Mg3P2O8(011)/GeS(001) by r2SCAN+rVV10 with HSE06 band edges -> VBO (Mg3P2O8 − GeS) -3.99 eV, CBO (Mg3P2O8 − GeS) 1.56 eV